| crystal | space group | system | functional | remark | result |
|---|---|---|---|---|---|
| SrPa2Se6 | P-31m | - | HSE06 | - | calculated band gap 2.40 eV |
| Cu5Si | P-62m | (10-10) facet, 3.8 Å thick | r2SCAN | - | density of states within about 0.2 eV of the Fermi level 0.326 states/eV per atom |
| ordered Ta0.5Nb0.5Fe | Fm-3m | - | r2SCAN | metallic, and in good metals electrons carry most of the heat | bulk over shear modulus 2.67; longitudinal sound speed 5.11 km/s; transverse sound speed 2.55 km/s; mean sound speed 2.87 km/s; Debye temperature 350 K; minimum lattice thermal conductivity 0.96 W/(m K) |
| LaCu5Ag | Pnma | - | r2SCAN | - | field gradient Vzz (La) 2.56 ×10²¹ V/m²; field gradient's asymmetry (La) 0.28; quadrupole coupling size (La) 12.8 MHz; highest NQR line (La) 2.72 MHz; field gradient Vzz (Ag) -1.90 ×10²¹ V/m²; field gradient's asymmetry (Ag) 0.85 |
| SbAs3O4F4 | P1 | - | SevenNet-0+D3(BJ) (machine-learned potential) | - | volume 16.8 Å³ per atom |
| Yb2ZnOsO6 | C2/m | Mössbauer hyperfine parameters of 189Os | r2SCAN | - | isomer shift against a source of ¹⁸⁹Ir (Os) 0.07 mm/s |
| Ca3Mg3Ga2 | P-62m | - | PET-OMAD-S (machine-learned potential) | - | lowest optical phonon at the zone centre (negative if imaginary) 88.07 cm⁻¹ |
| K2Al2As2O7 | P-3m1 | (0001) surface | r2SCAN | - | surface energy 0.24 J/m² |